DFT results

Crystal & Symmetry & Theory & Result \\
\hline
orthorhombic IrNb$_{14}$Pd & #65 & r²SCAN & formation enthalpy -0.14 eV atom⁻¹ \\
hexagonal C$_2$Hf$_4$InMg & #187 & r²SCAN & real relative permittivity (n² − k²) at 633 nm 2.9; optical dielectric constant (imaginary part, 633 nm) 14 \\
rhombohedral Au$_2$Mg$_4$Rh & #166 & r²SCAN & incompressibility 84 GPa \\
rhombohedral BaCu$_2$Ga & #166 & MS-B86bl & formation enthalpy -0.24 eV atom⁻¹ \\